First-principles data

BiGe₂Sb₃Se₈ in Cm by DFT-LDA → cell volume V (Z = 2) 668.9 Å³